orthorhombic BeSiN2 [#33]; MPB, on r²SCAN with the gap of HSE06; smallest distance between the centers of two waveguides for 1310 nm light 2074 nm